First-principles data

Task: estimate the EAM (force field) result for CoAg₆Cu₅ (No. 71).
Answer: cell volume V (Z = 2) 355.1 Å³

Task: estimate the DFT (PBEsol) result for Cd₄Hg₆Se₄TeS₅ (No. 6).
Answer: unit-cell volume 549.3 Å³ and number of atoms in the cell 20